First-principles data

With the Bethe-Salpeter equation (on r2SCAN's bands), we obtain for orthorhombic KWO2N (Pmc2_1, No. 26) a singlet–triplet exchange splitting of the lowest exciton of 43.0 meV, a Bethe-Salpeter binding energy Eb of the first singlet exciton of 0.307 eV and an energy spacing from the lowest singlet exciton (S1) to the first nondark one of 307 meV.